Simulation summary

formula; symmetry; case; theory; result
Ba3CdTi2O8; P-3m1, no. 164; -; r2SCAN; "hull distance 29 meV/atom; crystal binding energy relative to isolated atoms 5.82 eV atom⁻¹; D_calc 5.41 g/cm^3"
PtPd4Cu4; I4/mmm; (100) surface, 8.0 Å film; optPBE-vdW; E_vac − EF 5.0 eV